DFT results

* C6H14ClGdN10O7 in P-1: r²SCAN+rVV10 electron occupation of the 3p subshell per chlorine atom 5.6, DOS-weighted average of E − E_VBM over occupied Cl 3p states -1.33 eV